Simulation summary

MoRh [#123]
functional: PET-OMAD-S (machine-learned potential)
min. optical phonon freq. at Γ (imag. as negative): 156.7 1/cm
average linear thermal expansion coefficient at 300 K: 10.09 10⁻⁶/K
basal-plane linear expansion coefficient α_⊥ at 300 K: 9.543 10⁻⁶/K
CTE ∥ c at 300 K: 11.17 10⁻⁶/K
mode-averaged Grüneisen parameter at T = 300 K: 2.899
heat capacity at 300 K under constant pressure: 48.48 J/(mol K)